r2SCAN run on ZnSn2F6 (space group P21/c) finished: electron mass parallel to the b-axis = 0.98 m_e, effective mass of electrons at an angle of 18° to the crystallographic a axis = 1.2 m_e, electron effective mass at 18° from c* = 2.3 m_e
r2SCAN+U run on WLa3O7 (space group P2_1/m) finished: electron mass parallel to the b-axis = 1.1 m_e, electron effective mass me* along the a direction = 2.4 m_e, effective electron mass along c* = 38 m_e
r2SCAN+rVV10 run on Rb3YU2Se6 (space group C2/m) finished: electron mass parallel to the b-axis = 0.45 m_e, effective mass of electrons at an angle of 9° to the crystallographic a axis = 0.51 m_e, electron effective mass at 9° from c* = 0.71 m_e
r2SCAN+rVV10 run on CaSr2Br6 (space group P4_2/mnm) finished: conduction-band effective mass parallel to the ab plane = 0.42 m_e, electron effective mass along [001] = 0.33 m_e
r2SCAN run on CuAsO2 (space group C2) finished: electron effective mass at 18° from c* = 0.99 m_e, effective mass of electrons at an angle of 18° to the crystallographic a axis = 2.1 m_e, electron mass parallel to the b-axis = 4.3 m_e
r2SCAN+rVV10 run on PuMgCl6 (space group C2/m) finished: effective mass of electrons at an angle of 16° to the crystallographic a axis = 9.3 m_e, electron effective mass at 16° from c* = 18 m_e
r2SCAN run on Ca2NF (space group R-3m) finished: conduction-band effective mass parallel to the ab plane = 0.48 m_e, electron effective mass along [001] = 0.56 m_e
r2SCAN+rVV10 run on ZrCoRbSe3 (space group P2_1/m) finished: electron mass parallel to the b-axis = 0.31 m_e, electron effective mass at 17° from the normal to the bc plane = 0.98 m_e, effective mass mn* for electrons 17° away from the c axis = 3.2 m_e
r2SCAN run on LiGaCl4 (space group P21/c) finished: electron effective mass at 9° from the normal to the bc plane = 0.56 m_e, effective mass mn* for electrons 9° away from the c axis = 0.88 m_e, electron mass parallel to the b-axis = 0.89 m_e
r2SCAN+rVV10 run on TiCu2Fr2Te4 (space group C222) finished: electron effective mass me* along the a direction = 0.57 m_e, electron effective mass along [001] = 0.84 m_e, electron mass parallel to the b-axis = 1.6 m_e
r2SCAN+rVV10 run on MgCl2·10H2O (space group C2/m) finished: electron mass parallel to the b-axis = 0.44 m_e, effective mass mn* for electrons 8° away from the c axis = 0.47 m_e, electron effective mass at 8° from the normal to the bc plane = 0.49 m_e
r2SCAN+U run on Sr2CoWO6 (space group P21/c) finished: electron mass parallel to the b-axis = 2.3 m_e, electron effective mass along [001] = 2.3 m_e, me* (⊥ bc) = 5.1 m_e
r2SCAN+rVV10 run on Ag3InAl2Se6 (space group I-4) finished: conduction-band effective mass parallel to the ab plane = 0.16 m_e, electron effective mass along [001] = 0.15 m_e
r2SCAN run on calcite-type LuBO3 finished: conduction-band effective mass parallel to the ab plane = 0.50 m_e, electron effective mass along [001] = 0.46 m_e
r2SCAN+rVV10 run on OsTe2Cl12 (space group P-1) finished: effective mass of electrons at an angle of 14° to the crystallographic b axis = 9.2 m_e, conduction-band effective mass at 24° from [11−1] = 22 m_e
r2SCAN+rVV10 run on UAc2Sr3P6 (space group C2/m) finished: conduction-band effective mass at 3° from [10−1] = 13 m_e, electron mass parallel to the b-axis = 14 m_e, conduction-band effective mass at 4° from [101] = 16 m_e
r2SCAN+rVV10 run on SnCsI2Br perovskite (space group P4/mmm) finished: conduction-band effective mass parallel to the ab plane = 0.12 m_e, electron effective mass along [001] = 0.92 m_e
r2SCAN run on Nb10Ti2Ba6Si8O51 (space group P1) finished: effective mass of electrons in the [01−1] direction = 1.8 m_e, conduction-band effective mass at 9° from [1−1−1] = 46 m_e
r2SCAN run on GdSr2SbO6 (space group P2_1/c) finished: electron mass parallel to the b-axis = 0.45 m_e, effective mass of electrons at an angle of 2° to the crystallographic a axis = 0.47 m_e, electron effective mass at 2° from c* = 0.54 m_e
r2SCAN+U+rVV10 run on CrGdCl6 (space group C2) finished: conduction-band effective mass at 6° from [101] = 1.9 m_e, electron mass parallel to the b-axis = 7.2 m_e, conduction-band effective mass at 4° from [10−1] = 36 m_e
r2SCAN run on sinnerite (Cu6As4S9) finished: electron effective mass at 20° from the normal to the ac plane = 0.46 m_e, conduction-band effective mass at 6° from [10−1] = 1.3 m_e, conduction-band effective mass at 14° from [1−11] = 5.5 m_e
r2SCAN+rVV10 run on C13H10N4O (space group P-1) finished: conduction-band effective mass at 16° from [11−1] = 1.2 m_e, conduction-band effective mass at 15° from [111] = 4.6 m_e, conduction-band effective mass at 17° from [1−10] = 7.5 m_e
r2SCAN+rVV10 run on EuKBr3 (space group Cmcm) finished: electron effective mass me* along the a direction = 0.37 m_e, electron mass parallel to the b-axis = 1.0 m_e, electron effective mass along [001] = 1.9 m_e
r2SCAN+rVV10 run on Ti3Ba2Se8 (space group C2/m) finished: electron mass parallel to the b-axis = 0.52 m_e, effective mass of electrons at an angle of 16° to the crystallographic a axis = 5.9 m_e, electron effective mass at 16° from c* = 12 m_e